brownmillerite Sr2In2O5 was studied in MACE-MPA-0 (machine-learned potential), where its cell volume equals 581.9 Å³ and its number of atoms in the cell equals 36.

Within DFT (PBEsol), Cu1 W5 (P4/mmm) is found to have a cell volume of 90.13 Å³ and a number of atoms in the cell of 6.